Computed values

gamma-Si3N4, niobium-on-silicon substitution (Nb_Si) (6-fold site), 16.7% Nb by LAK -> net spin magnetisation per cell 1 μB, max. atomic spin moment ms 0.843 μB
UPS in P4/nmm, no. 129, neutral missing uranium atom (v_U), 24-atom cell by HISS -> net spin magnetisation per cell 14.32 μB, max. atomic spin moment ms 1.854 μB
clinopyroxene CoGeO3, neutral germanium-on-cobalt antisite defect (Ge_Co) (site 2 of 2), 40-atom cell by PBEsol -> net spin magnetisation per cell 21 μB, max. atomic spin moment ms 2.543 μB
LaCO in C2/m, Ti substituting for La, 1 in 8 by PBEsol (remark: doubtful) -> net spin magnetisation per cell 0.897 μB, max. atomic spin moment ms 0.051 μB